Calculated properties

We ran r²SCAN+rVV10 on Sc2ZrSb3 (I4/mmm) and found that its ε2 at 3 eV excluding the intraband (Drude) term is 14 and its ε2 at 5 eV excluding the intraband (Drude) term is 8.3.

When Ni7Hf3As4 (C2/m, no. 12) is calculated with r2SCAN, the ε2 at 0.5 eV excluding the intraband (Drude) term is 52, the ε2 at 0.75 eV excluding the intraband (Drude) term is 35, the ε2 at 1 eV excluding the intraband (Drude) term is 27, the ε2 at 1.25 eV excluding the intraband (Drude) term is 26, the ε2 at 1.5 eV excluding the intraband (Drude) term is 24 and the ε2 at 2 eV excluding the intraband (Drude) term is 20.

We ran r²SCAN+rVV10 on Ba2Sr4As3F2 (I4/mmm) and found that its ε2 at 3 eV excluding the intraband (Drude) term is 6.8 and its ε2 at 5 eV excluding the intraband (Drude) term is 5.4.

We ran r2SCAN on AuPt3Ba2Si4 (P-4m2, no. 115) and found that its ε2 at 3 eV excluding the intraband (Drude) term is 6.6 and its ε2 at 5 eV excluding the intraband (Drude) term is 6.8.

We ran r2SCAN on YRh3In2 (P-3m1) and found that its ε2 at 3 eV excluding the intraband (Drude) term is 12 and its ε2 at 5 eV excluding the intraband (Drude) term is 7.5.

We ran r2SCAN on La2Zn7Ga (P-4m2) and found that its ε2 at 3 eV excluding the intraband (Drude) term is 9.7 and its ε2 at 5 eV excluding the intraband (Drude) term is 8.4.

We ran r2SCAN on Heusler TiFe2Sb and found that its ε2 at 0.5 eV excluding the intraband (Drude) term is 25, its ε2 at 0.75 eV excluding the intraband (Drude) term is 24, its ε2 at 1 eV excluding the intraband (Drude) term is 22, its ε2 at 1.25 eV excluding the intraband (Drude) term is 20, its ε2 at 1.5 eV excluding the intraband (Drude) term is 19 and its ε2 at 2 eV excluding the intraband (Drude) term is 19.

We ran r2SCAN on Al4Ga2RhLa (P4/mmm, no. 123) and found that its ε2 at 0.5 eV excluding the intraband (Drude) term is 52, its ε2 at 0.75 eV excluding the intraband (Drude) term is 45, its ε2 at 1 eV excluding the intraband (Drude) term is 36, its ε2 at 1.25 eV excluding the intraband (Drude) term is 28, its ε2 at 1.5 eV excluding the intraband (Drude) term is 21 and its ε2 at 2 eV excluding the intraband (Drude) term is 18.

We ran r2SCAN on Zr3AsP2 (P63/mmc, no. 194) and found that its ε2 at 0.5 eV excluding the intraband (Drude) term is 75, its ε2 at 0.75 eV excluding the intraband (Drude) term is 50, its ε2 at 1 eV excluding the intraband (Drude) term is 36, its ε2 at 1.25 eV excluding the intraband (Drude) term is 33, its ε2 at 1.5 eV excluding the intraband (Drude) term is 22 and its ε2 at 2 eV excluding the intraband (Drude) term is 11.

We ran r2SCAN on AuAg5Pd6 (Cmmm, no. 65) and found that its ε2 at 3 eV excluding the intraband (Drude) term is 10 and its ε2 at 5 eV excluding the intraband (Drude) term is 4.6.

When GaCoV2 (P4/mmm, no. 123) is calculated with r2SCAN, the ε2 at 3 eV excluding the intraband (Drude) term is 16 and the ε2 at 5 eV excluding the intraband (Drude) term is 9.3.

We ran r2SCAN on MgNi5As3 (Cmcm) and found that its ε2 at 3 eV excluding the intraband (Drude) term is 9.2 and its ε2 at 5 eV excluding the intraband (Drude) term is 7.4.